Simulation summary

According to PBEsol, KTaF6 [Fm-3m] (remark: doubtful) has an effective mass of electrons of 7.33 m0.
According to r²SCAN+rVV10, monoclinic Ba$_{3}$Bi$_{6}$GeSe$_{13}$ [P2$_{1}$/m] has a ΔE$_{hull}$ of 9 meV per atom, a cohesive energy of the solid of 3.62 eV/atom, a density of 6.80 g/cc and a formation enthalpy with spin-orbit coupling of -0.896 eV/atom.
According to HSE06, rhombohedral TlYO$_{3}$ [R$\bar{3}$] has a calculated smallest valence-to-conduction band separation at the same k-point of 3.19 eV, a calculated band gap in the presence of spin-orbit coupling of 2.92 eV and a calculated smallest same-k valence-to-conduction gap with SOC of 3.19 eV.
According to PBEsol, rhombohedral Al$_{5}$N$_{2}$P$_{2}$As [R3m] has a lowest Γ-point phonon frequency excluding acoustic modes (imaginary reported as negative) of 50.69 1/cm.